DFT results

Formula	Space group	Theory	Result
CaLaIrCo	No. 38	DFT-r2SCAN	net moment 0.27 μB per atom
GeSe2	No. 43	r²SCAN+rVV10 shifted to the HSE06 gap	theoretical onset above band gap 0.07 eV; onset of direct absorption at 10 per μm 2.91 eV; direct absorption at 589 nm 0.00 per μm; efficiency of an ideal solar cell 0.5 μm thick by direct absorption 11.2 %